When Br12 Ca1 Ge5 (space group C2/m, monoclinic) is calculated with r2SCAN+rVV10, the hole density-of-states effective mass is 5.1 m_0, the N_V (300 K) is 2.9e+20 per cm³ and the energy separation between the two highest valence bands is 0.00 eV.